| formula | space group | case | theory | remark | result |
|---|---|---|---|---|---|
| Sc2PtCu2 | I4/mmm | -1.6% uniaxial strain along [110] | DFT-PBEsol | - | volume 16 Å³ per atom |
| orthorhombic Ag$_{5}$Pd$_{6}$Mg | Cmmm | - | DFT-r2SCAN | - | reflectance (450 nm) 50 %; reflectance (550 nm) 56 %; reflectance (633 nm) 57 %; reflectance (650 nm) 57 % |
| (101) monoclinic C$_{2}$H$_{3}$KS$_{3}$ surface | P2$_{1}$/c | top layer H, then H (out of CH), CH (out of KCHS), S, S, KS (out of KCHS), C (out of CH) and H, from the bulk band edges | DFT-HSE06 | - | surface ionization energy 5.8 eV |
| FeNi3Ir2 | P-1 | - | DFT-r2SCAN | - | states at Fermi level with spin-orbit coupling 1.09 per eV per atom; cohesive energy with spin-orbit coupling 5.22 eV/atom |
| tetragonal GaAu$_{6}$Cu | I4/mmm | - | DFT-r2SCAN | - | colour CIELAB (L*) 85; colour CIELAB (a*) 10; colour CIELAB (b*) 14; colour CIELAB (C*) 17 |
| tetragonal Co$_{4}$Mn$_{3}$Ge | I4/mmm | -0.8% biaxial strain in the (100) plane | PET-OMat-S (machine-learned potential) | - | lowest optical phonon at the zone centre (negative if imaginary) 163.8 cm⁻¹ |
| wurtzite GaN | P63mc | C on N's site next to Li on Ga's site | DFT-r2SCAN | C_N–Li_Ga(+5) can rearrange into a lower defect; C_N–Li_Ga(+5) may not be converged; C_N–Li_Ga(+3) can rearrange into a lower defect; C_N–Li_Ga can rearrange into a lower defect | transition level above valence band (+5/+3) -0.50 eV |
| monoclinic Pt$_{2}$CoTe$_{4}$ | C2/m | no spin | r2SCAN+rVV10 | - | volume 23 Å³ per atom |
| rhombohedral VCa$_{3}$I$_{8}$ | R$\bar{3}$m | - | r2SCAN+U+rVV10 | - | Curie Weiss temperature -3.9 K |
| TbRh4B4 | P42/nmc | - | DFT-r2SCAN | - | colour CIELAB (L*) 77; colour CIELAB (a*) 3; colour CIELAB (b*) -2; colour CIELAB (C*) 3 |
| HgZnTe2 | P-4m2 | - | DFT-r2SCAN | - | net moment 0.0 μB per atom |
| trigonal InCuP$_{2}$Se$_{6}$ | P$\bar{3}$1c | - | DFT-HSE06 | - | calculated band gap 1.3 eV |
| cubic Au$_{2}$HfMg | Fm$\bar{3}$m | - | DFT-r2SCAN | - | unscreened plasma energy of free electrons 6.08 eV; lowest plasmon 12.04 eV; plasmonic quality −ε1/ε2 at 633 nm 0.63; sunlight absorbed by an opaque piece 38 %; daylight through a 10 nm film 47 %; mean interband ε2 from 800 to 2500 nm 25 |
| rhombohedral AlPt$_{3}$Sc$_{2}$ | R$\bar{3}$m | - | DFT-r2SCAN | - | plasma frequency 4.46 eV; rms Fermi velocity 5.38 ×10⁵ m/s; resistivity times mean free path 13.9 ×10⁻¹⁶ Ω m²; lowest plasma frequency 3.30 eV; highest plasma frequency 6.15 eV; resistivity times mean free path along best axis 7.60 ×10⁻¹⁶ Ω m² |
| monoclinic Ti$_{8}$Ca$_{3}$S$_{16}$ | C2/m | - | DFT-r2SCAN | - | nearest neighbours (Ti–S) 2.40 Å; nearest neighbours (Ca–S) 2.76 Å |
| tetragonal Co$_{2}$CaSiB | I4mm | - | DFT-r2SCAN | - | interband ε2 (3 eV) 14; interband ε2 (5 eV) 7.2 |
| monoclinic AuNCO | P2$_{1}$/m | on the lattice of AgNCO | HSE06+D3 | - | calculated band gap 4.0 eV |
| orthorhombic HfSbTe | Immm | - | DFT-r2SCAN | - | net moment 0.0 μB per atom |
| monoclinic SbAsTe$_{3}$ | C2/m | - | ensemble Monte Carlo (on r2SCAN's valleys corrected by HSE06) | - | drift velocity of electrons at 100 kV/cm 0.46 10⁷ cm/s |
| monoclinic Ag$_{2}$MgSr$_{2}$ | C2/c | - | DFT-r2SCAN | - | plasma frequency 3.64 eV; rms Fermi velocity 5.25 ×10⁵ m/s; resistivity times mean free path 21.2 ×10⁻¹⁶ Ω m²; lowest plasma frequency 3.40 eV; highest plasma frequency 4.06 eV; resistivity times mean free path along best axis 17.9 ×10⁻¹⁶ Ω m² |
| UH8C14O6 | C2/m | - | r2SCAN+rVV10 | - | hole mass (along b) 2.5 m_e; hole mass (at 15° from [10−1]) 4.3 m_e; hole mass (at 15° from [101]) 12 m_e |
| YInO3 | Pnma | - | the RPA on formation and cohesion (on r2SCAN's orbitals) | from fcc In | formation energy by the RPA -2.85 eV per atom |
| triclinic Ni$_{2}$P$_{2}$Se$_{3}$S$_{3}$ | P1 | at 600 K | r2SCAN+rVV10 | - | median free path (heat carriers) 39 nm; median speed (heat carriers) 3.1 km/s; median lifetime (heat carriers) 11 ps |
| orthorhombic CrAsO$_{4}$ | Cmmm | - | DFT-HSE06 | - | calculated band gap 3.1 eV |
| monoclinic BiBa$_{2}$SbO$_{6}$ | - | Bi-on-Ba antisite defect (Bi$_{Ba}$), in the growth that favours it most | r2SCAN with HSE06 band edges | further charges may be stable | formation energy with Fermi level at valence band top (charge 0) 1.52 eV |
| cubic Al$_{6}$Mg$_{4}$O$_{12}$Se | I$\bar{4}$3m | - | DFT-r2SCAN | - | shear modulus 43 GPa; Young's modulus 114 GPa |
| tetragonal Ca$_{2}$Ba$_{2}$As$_{2}$O | I4/mmm | - | r2SCAN+rVV10 | - | bulk over shear modulus 1.50; longitudinal sound speed 4.57 km/s; transverse sound speed 2.72 km/s; mean sound speed 3.01 km/s; Debye temperature 300 K; minimum lattice thermal conductivity 0.63 W/(m K) |
| La3In2 | Immm | -2.4% biaxial strain in the (010) plane | DFT-r2SCAN | - | lowest optical phonon at the zone centre (negative if imaginary) -33.92 cm⁻¹ |
| triclinic MgCu$_{6}$OF$_{11}$ | P1 | - | DFT-HSE06 | - | sizes of the largest moments within atomic spheres (Cu) 0.73 μB; sizes of the largest moments within atomic spheres (O) 0.27 μB |
| A15 Cr$_{3}$Si | - | Nb at the Cr position (Nb$_{Cr}$), 1 in 24 | SOGGA | doubtful: it includes the strain energy of another functional's geometry | substitution energy 0.6 eV |
| (021) orthorhombic AlMg$_{2}$LiO$_{4}$ surface | Cmmm | - | DFT-r2SCAN | - | surface energy 1.0 J/m² |
| spinel Ni$_{2}$GeO$_{4}$ | - | Co at the Ge position (Co$_{Ge}$), 1 in 8 | r2SCAN+rVV10 | doubtful: the run may have ended in a false, metastable or unconverged electronic or spin state | net spin moment of the cell 33 μB; largest spin moment on one atom 2.143 μB |